{"formula": "Fe₂ScCl₈", "sg": "No. 8", "xc": "r2SCAN+U+rVV10", "average electron effective mass [m0]": 18.00}
{"formula": "Zr₂Pt₂GaSb", "sg": "No. 122", "xc": "DFT-PBEsol", "remark": "doubtful", "average electron effective mass [m0]": 0.95}
{"formula": "TaNbBi2O10", "sg": "Amm2", "xc": "DFT (LDA)", "average electron effective mass [m0]": 0.90}
{"formula": "AgPtF₆", "sg": "No. 12", "xc": "DFT-r2SCAN", "average electron effective mass [m0]": 6.50}
{"formula": "BiInF₆", "sg": "No. 148", "xc": "DFT-HSE06", "remark": "doubtful", "average electron effective mass [m0]": 0.55}
{"formula": "C₁₃H₁₆F₃NO", "sg": "No. 2", "xc": "r2SCAN+rVV10", "average electron effective mass [m0]": 6.80}
{"formula": "Rb2SrF2I2", "sg": "I4/mmm", "xc": "DFT-PBEsol", "average electron effective mass [m0]": 0.34}
{"formula": "TiCl₃", "sg": "No. 15", "xc": "r2SCAN+U+rVV10", "average electron effective mass [m0]": 15.00}
{"formula": "LuScCCl₂", "sg": "No. 156", "xc": "r2SCAN+rVV10", "average electron effective mass [m0]": 0.54}
{"formula": "AgInTe2", "sg": "Pna21", "xc": "r2SCAN+rVV10", "average electron effective mass [m0]": 0.08}
{"formula": "YbReO₃", "sg": "No. 62", "xc": "DFT-r2SCAN", "average electron effective mass [m0]": 1.60}
{"formula": "NH₄LuP₂O₇", "sg": "No. 14", "xc": "DFT-r2SCAN", "average electron effective mass [m0]": 0.55}
{"formula": "ScTaPd2Sn2", "sg": "Pmn21", "xc": "DFT-r2SCAN", "average electron effective mass [m0]": 0.74}
{"formula": "Mg₂InSbO₆", "sg": "No. 146", "xc": "DFT-PBEsol", "average electron effective mass [m0]": 0.30}
{"formula": "CH₇P₇S₄", "sg": "No. 7", "xc": "rVV10", "average electron effective mass [m0]": 3.27}
{"formula": "Sr₂FeAsO₆", "sg": "No. 225", "xc": "r2SCAN+U", "average electron effective mass [m0]": 2.80}
{"formula": "Rb2KAlAs2", "sg": "Ibam", "xc": "r2SCAN+rVV10", "average electron effective mass [m0]": 0.19}
{"formula": "AgBe4SbO7", "sg": "P63mc", "xc": "DFT-r2SCAN", "average electron effective mass [m0]": 0.39}
{"formula": "YAlIrO6", "sg": "P-31c", "xc": "DFT-r2SCAN", "average electron effective mass [m0]": 2.80}
{"formula": "ordered Ga₀.₇₅Al₀.₂₅Te₀.₂₅Se₀.₇₅", "sg": "No. 156", "case": "at 1 GPa", "xc": "HSE06+D3", "remark": "doubtful", "average electron effective mass [m0]": 0.43}
{"formula": "CH₄", "sg": "No. 217", "xc": "r2SCAN+D3(BJ)", "average electron effective mass [m0]": 0.64}
{"formula": "ZnCo2Se4", "sg": "Fd-3m", "xc": "DFT-r2SCAN", "average electron effective mass [m0]": 0.81}
{"formula": "CsGaCrF₆", "sg": "No. 74", "xc": "r2SCAN+U", "average electron effective mass [m0]": 0.93}
{"formula": "Ag₂SbInTe₄", "sg": "No. 5", "xc": "DFT-HSE06", "remark": "doubtful", "average electron effective mass [m0]": 0.33}